Au2PdF6 (P-1, triclinic); HSE06 + spin-orbit coupling; ratio of electrical conductivity to relaxation time at 900 K without doping 0.00012 ×10¹⁸ per Ω m s
Cu2BaO2 (I4_1/amd, tetragonal); r2SCAN + spin-orbit coupling; ratio of electrical conductivity to relaxation time at 900 K without doping 0.00059 ×10¹⁸ per Ω m s